Simulation summary

Within r2SCAN+rVV10, Mg₆NPBi₂ (space group Fm-3m) is found to have a unit cell volume (40 atoms) of 790.9 Å³ and a volume per atom of 19.77 Å³.
LaNi₄Ag (space group F-43m) was studied in DFT-HSE06, where its unit cell volume (Z = 4) equals 356.2 Å³ and its volume per atom equals 14.84 Å³.
Within DFT-PBE, K7VSb4 (space group Pmn21) is found to have a unit cell volume (24 atoms) of 932.2 Å³.
Within DFT-r2SCAN, Mn₃Co₄Si (space group I4/mmm) is found to have a unit cell volume (Z = 2) of 178.7 Å³.
Within DFT-r2SCAN, Al₄SnO₈ (space group C2/m) is found to have a unit cell volume (Z = 2) of 274.3 Å³ and a volume per atom of 10.55 Å³.
Within DFT-HSE06, Ca₅Ge₃O₁₁ (space group C2/m) is found to have a unit cell volume of 1049 Å³ and a number of atoms in the cell of 76.
cubic cesium lead trichloride was studied in PET-OMat-S (machine-learned potential), where its unit cell volume (5 atoms) equals 188.6 Å³.
Mg₃MnO₄ (space group Pm-3m) was studied in r2SCAN+U, where its unit cell volume equals 78.64 Å³ and its number of formula units Z equals 1.
Within PET-OMat-S (machine-learned potential), MnZnSi (space group I4/mmm) is found to have a unit cell volume (12 atoms) of 165.5 Å³ and a volume per atom of 13.80 Å³.
Within DFT-r2SCAN, Hf3(BO3)4 (space group I-43d) is found to have a unit cell volume of 875.5 Å³ and a number of formula units Z of 4.
SnMgSe₂ (space group P-6m2) was studied in r2SCAN+rVV10, where its unit cell volume equals 261.9 Å³, its number of atoms in the cell equals 8 and its volume per atom equals 32.74 Å³.
γ-silver sulfoiodide was studied in vdW-DF-cx, where its unit cell volume (hexagonal axes) equals 344.8 Å³ and its number of atoms in the cell equals 15.
Within OFR2, rutile tungsten(IV) oxide is found to have a unit cell volume (Z = 2) of 66.25 Å³.
Zn₂HfO₄ (space group C2/m) was studied in MACE-MPA-0 (machine-learned potential), where its unit cell volume equals 184.5 Å³, its number of atoms in the cell equals 14 and its volume per atom equals 13.18 Å³.
Zn16Sn15O45(SeO3) (space group R3) was studied in r2SCANh, where its unit cell volume (hexagonal axes, 240 atoms) equals 2676 Å³.
SrAg₃Sb₂ (space group C2/m) was studied in DFT-r2SCAN, where its unit cell volume equals 296.8 Å³ and its number of formula units Z equals 2.
Within DFT-PBEsol, ZrPtPd₂ (space group P4/mmm) is found to have a unit cell volume of 62.92 Å³ and a number of formula units Z of 1.
Within r2SCAN+rVV10, Mo₂STe₂Se (space group Pm) is found to have a unit cell volume of 138.2 Å³ and a number of formula units Z of 1.
Within DFT-PBEsol, RuWO₄ (space group I4₁md) is found to have a unit cell volume of 259.5 Å³ and a number of atoms in the cell of 24.
RuAuNi₄Si₆ (space group Pmm2) was studied in DFT-r2SCAN, where its unit cell volume equals 149.6 Å³, its number of formula units Z equals 1 and its volume per atom equals 12.46 Å³.
Within MACE-MPA-0 (machine-learned potential), FeCo2Ga (space group Fm-3m) is found to have a unit cell volume of 188.8 Å³, a number of atoms in the cell of 16 and a volume per atom of 11.80 Å³.
Within PET-OMat-S (machine-learned potential), W₂MoCrN₄ (space group P-6) is found to have a unit cell volume of 232.9 Å³ and a number of atoms in the cell of 24.
ScBeB₄ (space group Pbam) was studied in DFT-r2SCAN, where its unit cell volume (Z = 4) equals 203.5 Å³.
Ti₄TaC₄ (space group I4/m) was studied in DFT (LDA), where its unit cell volume equals 197.7 Å³, its number of atoms in the cell equals 18 and its volume per atom equals 10.98 Å³.
Within DFT-PBE, WAs (space group I4₁md) is found to have a unit cell volume (8 atoms) of 134.3 Å³ and a volume per atom of 16.79 Å³.
Within DFT-PBE, LiRhPtAl₄ (space group P4/mmm) is found to have a unit cell volume of 107.7 Å³ and a number of atoms in the cell of 7.
Within DFT-PBEsol, CaScTaPt2 (space group I-4m2) is found to have a unit cell volume (10 atoms) of 211.5 Å³ and a volume per atom of 21.15 Å³.
Ba₂FePtO₆ (space group Fm-3m) was studied in DFT-r2SCAN, where its unit cell volume (40 atoms) equals 521.7 Å³.
Mg₂Hg₂SeS₃ (space group Pm) was studied in DFT-r2SCAN, where its unit cell volume equals 201.0 Å³, its number of formula units Z equals 1 and its volume per atom equals 25.13 Å³.
Within r2SCAN-L, Sc6O (space group P-31m) is found to have a unit cell volume (Z = 1) of 145.2 Å³ and a volume per atom of 20.74 Å³.
Within HISS, In₄AlGaN₆ (space group Pm) is found to have a unit cell volume of 162.4 Å³ and a number of atoms in the cell of 12.
AgZn₃InSe₅ (space group P1) was studied in DFT-r2SCAN, where its unit cell volume (20 atoms) equals 494.8 Å³.